First-principles data

NbMnP (001) surface (space group Pnma, orthorhombic), top layer Mn, then P / r²SCAN / vacuum work function 4.0 eV
PtSbSe4 (space group C2/m, monoclinic) / r2SCAN+rVV10 / calculated energy gap 0.0 eV
YAg2F5 (space group Pnma) / r2SCAN+SOC / r2SCAN E_g w/ SOC 2.19 eV
Cu2HgSiTe4 (space group Pmn21, orthorhombic) / HSE / calculated energy gap 0.9 eV